Calculated properties

According to r2SCAN, Ta3Al2C in P4132 has a rms displacement along one axis at 298 K (Ta) of 0.052 Å, a rms displacement along one axis at 298 K (Al) of 0.066 Å and a rms displacement along one axis at 298 K (C) of 0.062 Å.

According to r2SCAN, Rb2PaO4 in I4/mmm has a magnetisation of 0.085 T and a spin polarisation at Fermi level of -94 %.

At the r2SCAN+rVV10, against HSE06's band edges level, a F-site vacancy (VF) in Sn3O4F4 in C2/c shows a defect's donor level, below the conduction-band bottom of 0.95 eV, a defect's acceptor level, above the valence-band top of 3.56 eV and a defect's deepest level, from the nearer band edge of 0.95 eV.

According to PBEsol, Hg2InAlCl4 in Cm has a lowest optical phonon at the zone centre (negative if imaginary) of 13.96 cm⁻¹.

According to r2SCAN, Mo3Co deposited on a-HfSiO4 (remark: a learned potential made the glass; this method failed a lab check: effective work function on HfO₂) has an effective work function of 4.213 eV.

According to r2SCAN+rVV10, La6Ir2TeSe3 in C2/m has a bulk modulus of 67 GPa.

According to r2SCAN, Nb3TiC2Ge2 in P3m1 has a calculated band gap of 0.0 eV.

According to r2SCAN+rVV10 with HSE06 band edges, monolayer MoSSe (Se side down) on Rh(111) (remark: this method failed a lab check: a barrier's change between two contacts, against spectra) has an electron barrier of 1.038 eV and a hole barrier of 0.909 eV.

According to r2SCAN+rVV10, hexagonal Co (10-11) on top of YNiSb (110) has a shortest distance across of 2.30 Å and an interface dipole of 1.26 eV.

At the r2SCAN level, YSbS in I4/mmm shows a mean Bader charge (Y) of 1.94 e, a mean Bader charge (Sb) of -0.52 e and a mean Bader charge (S) of -1.42 e.

At the r2SCAN+U level, Mg14TiVO16 in Pmmm shows an electron density of states mass of 0.37 m_e, an effective density of conduction states at 300 K of 5.7e+18 per cm³, a distance to the next conduction band of its spin of 0.30 eV, a hole mass of 26 m_e, a hole density of states mass of 17 m_e and an effective density of valence states at 300 K of 1.8e+21 per cm³.

According to r2SCAN+U, Ruddlesden-Popper Sr3Fe2O7 has a field gradient Vzz (Fe) of -1.62 ×10²¹ V/m² and a field gradient's asymmetry (Fe) of 0.00.

At the r2SCAN level, a (10-12) slab of ErZnAl in P63/mmc shows a surface energy of 1.2 J/m².

At the PBEsol+DMFT at 600 K with J = 0.1 eV and a fixed double counting, paramagnetic level, Cs2MgNbTe4 in I-42m (j: 0.1, double counting: fixed, bands: pbesol, kelvin: 600) shows a paramagnet's gap by DMFT of 0.0 eV, a mass enhancement by DMFT of 1.38, an electronic heat capacity coefficient γ by DMFT, per formula unit of 17.3 mJ/(mol K²), a paramagnet's largest lasting local moment along one axis by DMFT of 0.54 μB and a largest instantaneous local moment along one axis by DMFT of 1.65 μB.

According to revTPSS, Ru2NiAl in Fm-3m (biaxially strained by -1% in the (001) plane) has a density of states within about 0.2 eV of the Fermi level of 1.121 states/eV per atom and a mean Fermi velocity of 2.751 10⁵ m/s.

At the r2SCAN+rVV10 level, C16H19ClFN in P-1 shows an electrons per atom (filled shells, C 2p) of 2.9, a band centre from the valence band top (filled shells, C 2p) of -4.42 eV, an electrons per atom (filled shells, H 1s) of 0.7, a band centre from the valence band top (filled shells, H 1s) of -5.27 eV, an electrons per atom (filled shells, N 2p) of 3.2 and a band centre from the valence band top (filled shells, N 2p) of -6.78 eV.